* Rh2InP (Pmmn): PBEsol phonon-limited resistivity along the most conductive direction at 300 K 11.25 micro-ohm cm, ratio of the largest to the smallest principal resistivity 2.28, phonon-limited electrical resistivity at 77 K from the Ziman formula 2.90 micro-ohm cm, temperature coefficient of the phonon-limited resistivity at 300 K 0.354 % per K, electron mean free time in the Drude model at 300 K 12.1 fs, PBEsol plasma energy 5.22 eV
* Y3SiSe2 (Immm): PBEsol phonon-limited resistivity along the most conductive direction at 300 K 16.92 micro-ohm cm, ratio of the largest to the smallest principal resistivity 1.26, phonon-limited electrical resistivity at 77 K from the Ziman formula 2.76 micro-ohm cm, temperature coefficient of the phonon-limited resistivity at 300 K 0.371 % per K, electron mean free time in the Drude model at 300 K 15.5 fs, PBEsol plasma energy 4.03 eV
* GeNb3S6 (P63/mcm): r2SCAN phonon-limited resistivity along the most conductive direction at 300 K 61.34 micro-ohm cm
* Hf2Nb2C3 (C2/m): r2SCAN phonon-limited resistivity along the most conductive direction at 300 K 14.61 micro-ohm cm
* DyGaAl (P63/mmc): r2SCAN phonon-limited resistivity along the most conductive direction at 300 K 23.83 micro-ohm cm, ratio of the largest to the smallest principal resistivity 1.14, phonon-limited resistivity at 77 K from the Ziman formula (r2SCAN) 4.83 micro-ohm cm, temperature coefficient of the phonon-limited resistivity at 300 K in r2SCAN 0.353 % per K, Drude momentum relaxation time at T = 300 K calculated with r²SCAN 8.2 fs, intraband plasma energy at the r2SCAN level 4.89 eV